Within HSE, a N substitutional on O in zircon-type ZrSiO$_{4}$ is found to have a metastable charge-state transition level (3+/2+) referenced to the VBM of 0.74 eV and a metastable charge-state transition level (3+/2+) under the CBM of 5.71 eV.
Within r²SCAN, a pair made of a Ta substitutional on Hf and a Si substitutional on Hf in ordered Hf$_{0.5}$Zr$_{0.5}$O$_{2}$ [Pc, #7] (modeled as an ordered alloy) (remark: some electrons of Si_Hf–Ta_Hf(-2) may be the host's own) is found to have a metastable charge-state transition level (2−/3−) referenced to the VBM of 4.49 eV.
Within HSE, a pair made of a Ga-site vacancy and a N substitutional on O in InGaZnO$_{4}$ (IGZO) [P2/m, #10] (modeled as an ordered alloy) is found to have a metastable charge-state transition level (−/2−) referenced to the VBM of 2.93 eV, a metastable charge-state transition level (−/2−) under the CBM of 0.05 eV, a metastable charge-state transition level (2−/3−) referenced to the VBM of 2.43 eV and a metastable charge-state transition level (2−/3−) under the CBM of 0.56 eV.
S on O's site in β-Ga2O3 [C2/m] was studied in PBE0, where its metastable charge-state transition level (2+/+) referenced to the VBM equals 2.45 eV and its metastable charge-state transition level (+/0) referenced to the VBM equals 1.43 eV.
Within r²SCAN, N on Te's site next to P on Te's site in ZnTe [F-43m] (remark: a lower state of N_Te–P_Te(+1) may be missing) is found to have a metastable charge-state transition level (+/0) referenced to the VBM of 0.03 eV.
A pair made of a H interstitial and an Al substitutional on Si in 4H-silicon carbide [P6$_{3}$mc, #186] was studied in HSE, where its metastable charge-state transition level (−/2−) referenced to the VBM equals 1.64 eV and its metastable charge-state transition level (−/2−) under the CBM equals 1.50 eV.
A pair made of a N substitutional on O and a N substitutional on O in hexagonal lanthana [P$\bar{3}$m1, #164] was studied in r²SCAN (remark: a level of N_O–N_O may be missing), where its metastable charge-state transition level (6+/5+) referenced to the VBM equals 0.17 eV, its metastable charge-state transition level (2+/+) referenced to the VBM equals 2.23 eV, its metastable charge-state transition level (+/0) referenced to the VBM equals 2.54 eV, its metastable charge-state transition level (0/−) referenced to the VBM equals 2.38 eV and its metastable charge-state transition level (−/2−) referenced to the VBM equals 1.75 eV.
A vacancy of O next to a vacancy of Ti in rutile TiO2 [P42/mnm] was studied in HSE (remark: sensitive to the host's soft mode; the host may rearrange around v_O–v_Ti(0)), where its metastable charge-state transition level (0/−) referenced to the VBM equals 1.29 eV and its metastable charge-state transition level (0/−) under the CBM equals 2.09 eV.